Computed values

[DFT-r2SCAN] ScZr2Ti3N6 [C2/m]: Sc 3d electron count per atom (filled states) = 1.6, mean energy of the filled scandium 3d states measured from the Fermi level = -4.25 eV, Zr 4d electron count per atom (filled states) = 2.4, mean energy of the filled zirconium 4d states measured from the Fermi level = -4.55 eV, Ti 3d electron count per atom (filled states) = 2.4, mean energy of the filled titanium 3d states measured from the Fermi level = -3.79 eV
[DFT-r2SCAN] CsKGeF6 [P312]: Ge 4p electron count per atom (filled states) = 0.7, Ge 4p-band center vs. VBM (occupied states) = -3.17 eV, F 2p electron count per atom (filled states) = 5.7, F 2p-band center vs. VBM (occupied states) = -1.21 eV
[r2SCAN+U] Ce2SF4 [R-3m]: F 2p electron count per atom (filled states) = 5.5, F 2p-band center vs. VBM (occupied states) = -5.61 eV
[DFT-r2SCAN] SrZn2Ge2 [C2/m]: Zn 3d electron count per atom (filled states) = 10, mean energy of the filled zinc 3d states measured from the Fermi level = -8.02 eV, Ge 4s electron count per atom (filled states) = 1.6, mean energy of the filled germanium 4s states measured from the Fermi level = -9.10 eV, Ge 4p electron count per atom (filled states) = 3.8, mean energy of the filled germanium 4p states measured from the Fermi level = -3.25 eV
[r2SCAN+rVV10] C4H11Br2N [Pnma]: C 2p electron count per atom (filled states) = 3.0, C 2p-band center vs. VBM (occupied states) = -5.38 eV, H 1s electron count per atom (filled states) = 0.6, H 1s-band center vs. VBM (occupied states) = -5.45 eV, N 2p electron count per atom (filled states) = 2.3, N 2p-band center vs. VBM (occupied states) = -6.31 eV
[DFT-r2SCAN] TiV2Sb [Ama2]: Ti 3d electron count per atom (filled states) = 3.1, mean energy of the filled titanium 3d states measured from the Fermi level = -1.51 eV, V 3d electron count per atom (filled states) = 4.1, mean energy of the filled vanadium 3d states measured from the Fermi level = -1.36 eV, Sb 5s electron count per atom (filled states) = 1.5, mean energy of the filled antimony 5s states measured from the Fermi level = -10.78 eV
[DFT-r2SCAN] LuCuOS [P4/nmm]: O 2p electron count per atom (filled states) = 4.9, O 2p-band center vs. VBM (occupied states) = -4.09 eV, S 3p electron count per atom (filled states) = 4.9, S 3p-band center vs. VBM (occupied states) = -3.92 eV
[DFT-r2SCAN] Lu5Pt3 [P6_3/mcm]: Lu 5d electron count per atom (filled states) = 2.1, mean energy of the filled lutetium 5d states measured from the Fermi level = -2.63 eV, Lu 4f electron count per atom (filled states) = 14, mean energy of the filled lutetium 4f states measured from the Fermi level = -5.12 eV, Pt 5d electron count per atom (filled states) = 8.9, mean energy of the filled platinum 5d states measured from the Fermi level = -3.85 eV
[DFT-r2SCAN] LaCu2AlS4 [I222]: La 5d electron count per atom (filled states) = 1.7, La 4f electron count per atom (filled states) = 0.2, La 4f-band center vs. VBM (occupied states) = -3.26 eV, Cu 3d electron count per atom (filled states) = 9.7, Cu 3d-band center vs. VBM (occupied states) = -2.79 eV, Al 3p electron count per atom (filled states) = 1.6
[DFT-r2SCAN] Cs3ZnF5 [I4/mcm]: Cs 5p electron count per atom (filled states) = 5.9, Cs 5p-band center vs. VBM (occupied states) = -5.63 eV, Zn 3d electron count per atom (filled states) = 9.9, Zn 3d-band center vs. VBM (occupied states) = -3.39 eV, F 2p electron count per atom (filled states) = 5.8, F 2p-band center vs. VBM (occupied states) = -1.76 eV
[DFT-r2SCAN] hexagonal elpasolite Cs2NaGaF6: F 2p electron count per atom (filled states) = 5.7, F 2p-band center vs. VBM (occupied states) = -0.90 eV
[r2SCAN+rVV10] Ba2HI2Cl [P-4m2]: Cl 3p electron count per atom (filled states) = 5.8, Cl 3p-band center vs. VBM (occupied states) = -3.32 eV
[DFT-r2SCAN] Ba3Ga3N5 [C2/c]: N 2p electron count per atom (filled states) = 4.4, N 2p-band center vs. VBM (occupied states) = -1.77 eV
[DFT-r2SCAN] Pd6Al2Ge [P4_2/mnm]: Ge 4p electron count per atom (filled states) = 2.6, mean energy of the filled germanium 4p states measured from the Fermi level = -5.08 eV
[DFT-r2SCAN] VMo3P2 [Immm]: V 3d electron count per atom (filled states) = 4.1, mean energy of the filled vanadium 3d states measured from the Fermi level = -2.56 eV, Mo 4d electron count per atom (filled states) = 5.4, mean energy of the filled molybdenum 4d states measured from the Fermi level = -2.96 eV, P 3p electron count per atom (filled states) = 3.5, mean energy of the filled phosphorus 3p states measured from the Fermi level = -5.30 eV
[DFT-r2SCAN] SrCaAu2Al2 [P-3m1]: Au 5d electron count per atom (filled states) = 9.7, mean energy of the filled gold 5d states measured from the Fermi level = -4.97 eV, Al 3p electron count per atom (filled states) = 2.7, mean energy of the filled aluminum 3p states measured from the Fermi level = -2.13 eV